C4H8Cl3MnN (Cmc2_1) was studied in HSE06 hybrid DFT, where its clamped-ion dielectric permittivity ε(∞) equals 2.77, its real part of the refractive index equals 1.66, its birefringence equals 0.122, its R (below Eg) equals 0.062 and its electronic polarizability αe equals 17.6 Å³ per formula unit.

Ba2SrS3 (P-3m1) was studied in r2SCAN and r2SCAN+rVV10, where its clamped-ion dielectric permittivity ε(∞) equals 4.40, its phonon contribution to the static permittivity equals 7.45, its real part of the refractive index equals 2.10, its birefringence equals 0.004, its R (below Eg) equals 0.126 and its electronic polarizability αe equals 23.4 Å³ per formula unit.

Within r2SCAN meta-GGA, InGaSnO5 (P2/m) is found to have a clamped-ion dielectric permittivity ε(∞) of 3.80, a phonon contribution to the static permittivity of 5.97, a real part of the refractive index of 1.95, a birefringence of 0.089, a R (below Eg) of 0.104 and an electronic polarizability αe of 11.8 Å³ per formula unit.

Within r2SCAN+U and HSE06, SrMn(CO3)2 (R-3) is found to have a clamped-ion dielectric permittivity ε(∞) of 2.73, a phonon contribution to the static permittivity of 8.56, a real part of the refractive index of 1.65, a birefringence of 0.186, a R (below Eg) of 0.061 and an electronic polarizability αe of 10.6 Å³ per formula unit.

Within HSE06 hybrid DFT, tin(II) oxide carbodiimide (Sn2O(CN2)) (Pccn) is found to have a clamped-ion dielectric permittivity ε(∞) of 5.44, a real part of the refractive index of 2.33, a birefringence of 0.254, a R (below Eg) of 0.160 and an electronic polarizability αe of 14.6 Å³ per formula unit.

cubic boron arsenide (F-43m) was studied in revPBE, where its clamped-ion dielectric permittivity ε(∞) equals 9.91.

KBH4 (P42/nmc) was studied in HSE06 hybrid DFT, where its clamped-ion dielectric permittivity ε(∞) equals 2.25, its real part of the refractive index equals 1.50, its birefringence equals 0.006, its R (below Eg) equals 0.040 and its electronic polarizability αe equals 5.04 Å³ per formula unit. As measured, KBH4 (Fm-3m) has a refractive index of 1.49 (at 589 nm).

Na2LiBe2F7 (P-421m) was studied in r2SCAN meta-GGA, where its clamped-ion dielectric permittivity ε(∞) equals 1.78, its phonon contribution to the static permittivity equals 4.62, its real part of the refractive index equals 1.33, its birefringence equals 0.003, its R (below Eg) equals 0.021 and its electronic polarizability αe equals 6.70 Å³ per formula unit.

Within HSE06 hybrid DFT, erniggliite (Tl2SnAs2S6) is found to have a clamped-ion dielectric permittivity ε(∞) of 7.24, a real part of the refractive index of 2.69, a birefringence of 0.223, a R (below Eg) of 0.210 and an electronic polarizability αe of 44.6 Å³ per formula unit.

Cr4SiSe8 (F-43m) was studied in r2SCAN and PBEsol+U, where its clamped-ion dielectric permittivity ε(∞) equals 13.3, its phonon contribution to the static permittivity equals 2.08, its real part of the refractive index equals 3.64, its birefringence equals 0.000, its R (below Eg) equals 0.324 and its electronic polarizability αe equals 54.2 Å³ per formula unit.

Within HSE06 hybrid DFT, CsY(SeO3)2 (Pa-3) is found to have a clamped-ion dielectric permittivity ε(∞) of 3.07, a real part of the refractive index of 1.75, a birefringence of 0.000, a R (below Eg) of 0.075 and an electronic polarizability αe of 16.9 Å³ per formula unit.

Within HSE06 hybrid DFT, SrZnAs2O7 (P2_1/c) is found to have a clamped-ion dielectric permittivity ε(∞) of 2.95, a real part of the refractive index of 1.72, a birefringence of 0.016, a R (below Eg) of 0.070 and an electronic polarizability αe of 14.2 Å³ per formula unit.

BaHo2CuO5 (Pnma) was studied in BLYP, where its clamped-ion dielectric permittivity ε(∞) equals 6.23.

Within HSE06 hybrid DFT, strontium imide (SrNH) (Pnma) is found to have a clamped-ion dielectric permittivity ε(∞) of 4.07, a real part of the refractive index of 2.02, a birefringence of 0.095, a R (below Eg) of 0.114 and an electronic polarizability αe of 5.02 Å³ per formula unit.

Within r2SCAN meta-GGA, strontium pyroborate (Sr2B2O5) (P2_1/c) is found to have a clamped-ion dielectric permittivity ε(∞) of 2.73, a phonon contribution to the static permittivity of 4.61, a real part of the refractive index of 1.65, a birefringence of 0.091, a R (below Eg) of 0.061 and an electronic polarizability αe of 10.7 Å³ per formula unit.

yttrium oxyorthogermanate (Y2GeO5) (C2/c) was studied in r2SCAN meta-GGA, where its clamped-ion dielectric permittivity ε(∞) equals 3.46, its phonon contribution to the static permittivity equals 8.12, its real part of the refractive index equals 1.86, its birefringence equals 0.023, its R (below Eg) equals 0.090 and its electronic polarizability αe equals 12.2 Å³ per formula unit. Measurements on Y2GeO5 (phase not stated) find a refractive index of 1.848.

Within r2SCAN+U and HSE06, La2CuFeO6 (C2/m) is found to have a clamped-ion dielectric permittivity ε(∞) of 8.19, a phonon contribution to the static permittivity of 22.1, a real part of the refractive index of 2.86, a birefringence of 0.098, a R (below Eg) of 0.232 and an electronic polarizability αe of 19.9 Å³ per formula unit.

WMo3Se2S6 (P3m1) was studied in HSE06 hybrid DFT, where its clamped-ion dielectric permittivity ε(∞) equals 11.4, its real part of the refractive index equals 3.38, its birefringence equals 1.419, its R (below Eg) equals 0.295 and its electronic polarizability αe equals 41.6 Å³ per formula unit.

α-cadmium(II) sulfate was studied in r2SCAN meta-GGA, where its clamped-ion dielectric permittivity ε(∞) equals 2.96, its phonon contribution to the static permittivity equals 5.45, its real part of the refractive index equals 1.72, its birefringence equals 0.014, its R (below Eg) equals 0.070 and its electronic polarizability αe equals 6.93 Å³ per formula unit.

Hf2TiO6 (P42/mnm) was studied in r2SCAN meta-GGA, where its clamped-ion dielectric permittivity ε(∞) equals 5.13, its phonon contribution to the static permittivity equals 44.4, its real part of the refractive index equals 2.27, its birefringence equals 0.134, its R (below Eg) equals 0.150 and its electronic polarizability αe equals 14.7 Å³ per formula unit.

Bi2MgTe4 (R-3m) was studied in HSE06 hybrid DFT, where its clamped-ion dielectric permittivity ε(∞) equals 15.6, its real part of the refractive index equals 3.95, its birefringence equals 0.536, its R (below Eg) equals 0.355 and its electronic polarizability αe equals 45.2 Å³ per formula unit.

beta-cadmium indium selenide (I-4) was studied in HSE06 hybrid DFT, where its clamped-ion dielectric permittivity ε(∞) equals 6.41, its real part of the refractive index equals 2.53, its birefringence equals 0.012, its R (below Eg) equals 0.188 and its electronic polarizability αe equals 30.7 Å³ per formula unit.

K2PdP2 (Cmcm) was studied in r2SCAN and r2SCAN+rVV10, where its clamped-ion dielectric permittivity ε(∞) equals 6.85, its phonon contribution to the static permittivity equals 4.06, its real part of the refractive index equals 2.62, its birefringence equals 0.907, its R (below Eg) equals 0.200 and its electronic polarizability αe equals 20.3 Å³ per formula unit.

Within HSE06 hybrid DFT, Cu2AlCrO4 (P-3m1) is found to have a clamped-ion dielectric permittivity ε(∞) of 5.10, a real part of the refractive index of 2.26, a birefringence of 0.275, a R (below Eg) of 0.149 and an electronic polarizability αe of 11.4 Å³ per formula unit.

Within HSE06 hybrid DFT, B2 cesium iodide (at the r2SCAN+rVV10 geometry) (remark: on the structure from r²SCAN+rVV10) is found to have a clamped-ion dielectric permittivity ε(∞) of 3.19. In the lab, CsI (Pm-3m) shows an electronic permittivity of 3.02 (290 K).

K3Tm(PO4)2 (P2_1/m) was studied in r2SCAN meta-GGA, where its clamped-ion dielectric permittivity ε(∞) equals 2.69, its phonon contribution to the static permittivity equals 5.98, its real part of the refractive index equals 1.64, its birefringence equals 0.041, its R (below Eg) equals 0.059 and its electronic polarizability αe equals 16.4 Å³ per formula unit.

NaBaCe2(CO3)4F (P6_3/mmc) was studied in r2SCAN+U and HSE06, where its clamped-ion dielectric permittivity ε(∞) equals 2.97, its phonon contribution to the static permittivity equals 12.9, its real part of the refractive index equals 1.72, its birefringence equals 0.212, its R (below Eg) equals 0.071 and its electronic polarizability αe equals 24.4 Å³ per formula unit.

Within r2SCAN and HSE06, hexagonal BaTcO3 is found to have a clamped-ion dielectric permittivity ε(∞) of 6.05, a phonon contribution to the static permittivity of 13.8, a real part of the refractive index of 2.46, a birefringence of 0.187, a R (below Eg) of 0.178 and an electronic polarizability αe of 10.2 Å³ per formula unit.

BaZnSnS4 (Ama2) was studied in r2SCAN meta-GGA, where its clamped-ion dielectric permittivity ε(∞) equals 4.90.

Within r2SCAN and r2SCAN+rVV10, HfP2O6F2 (P-3m1) is found to have a clamped-ion dielectric permittivity ε(∞) of 2.64, a phonon contribution to the static permittivity of 4.06, a real part of the refractive index of 1.62, a birefringence of 0.126, a R (below Eg) of 0.057 and an electronic polarizability αe of 12.3 Å³ per formula unit.

Within HSE06 hybrid DFT, Y2O2(CO3) (Cmcm) is found to have a clamped-ion dielectric permittivity ε(∞) of 3.32, a real part of the refractive index of 1.82, a birefringence of 0.106, a R (below Eg) of 0.085 and an electronic polarizability αe of 10.1 Å³ per formula unit.

zinc silicate-V was studied in r2SCAN meta-GGA, where its clamped-ion dielectric permittivity ε(∞) equals 3.62, its phonon contribution to the static permittivity equals 8.10, its real part of the refractive index equals 1.90, its birefringence equals 0.023, its R (below Eg) equals 0.097 and its electronic polarizability αe equals 7.69 Å³ per formula unit. Experiment gives it a refractive index of 1.75 (beta (modified spinel), at 589 nm, least principal value). Experiment gives Zn2SiO4 (phase not stated) a size of the birefringence of 0.009 (at 589 nm, biaxial form).